r2SCAN predicts that Rb6Co2O5 in P42/mnm has a total magnetic moment of 0.00 μB per formula unit.
r²SCAN+U predicts that FrFe2Cl7 in C2/m has a total magnetic moment of 0.00 μB per formula unit.
WC predicts that L10 NiFe in P4/mmm has a total magnetic moment of 3.15 μB per formula unit.
r²SCAN+rVV10 predicts that Ga2ZnO2 in P2_1/c has a total magnetic moment of 0.00 μB per formula unit.
r2SCAN predicts that Zn2TaN3 in Cmc21 has a total magnetic moment of 0.00 μB per formula unit.
rev-vdW-DF2 gives PdThS2 in P3m1 a total magnetic moment of 0.00 μB per formula unit.
r2SCAN gives Sn4FeCu7Se4S8 in P1 a total magnetic moment of 0.00 μB per formula unit.
r2SCAN predicts that MnNi3Na4O8 in R-3m (remark: the magnetic order is undecided) has a total magnetic moment of 0.98 μB per formula unit.
r2SCAN predicts that FePbF6 in Fm-3m (remark: another spin order may be lower) has a total magnetic moment of 4.12 μB per formula unit.
r²SCAN+rVV10 predicts that PtSeO3 in P2_1/m has a total magnetic moment of 0.00 μB per formula unit.
LDA gives PdCo3Fe4 in Im-3m (remark: another spin order may be lower) a total magnetic moment of 16.14 μB per formula unit.
r²SCAN+rVV10 predicts that ZrSnSiO6 in P21/c has a total magnetic moment of 0.00 μB per formula unit.
r2SCAN predicts that InCo2Te3 in I-4m2 has a total magnetic moment of 0.00 μB per formula unit.
LDA gives D019 InNi3 a total magnetic moment of 0.00 μB per formula unit.
r²SCAN+rVV10 gives CuKI2 in I4/mcm a total magnetic moment of 0.00 μB per formula unit.
r2SCAN gives BaZnSn2 in P4/nmm a total magnetic moment of 0.00 μB per formula unit.